Simulation summary

Compound; Functional; Remark; Electron barrier [eV]; Hole barrier [eV]
Os(10-11) (P63/mmc)/ScAlN2(110) (Pmc21) [wurtzite (10-10)] interface; r²SCAN+rVV10 with HSE06 band edges; this method failed a lab check: a barrier's change between two metals on one substrate; 2.16; 2.05